| Formula | Space group | Method | Unit-cell volume [Å³] | Number of atoms in the cell |
|---|---|---|---|---|
| GaTa2B | P6_3/mmc, no. 194 | PET-OMat-S (machine-learned potential) | 121.4 | 8 |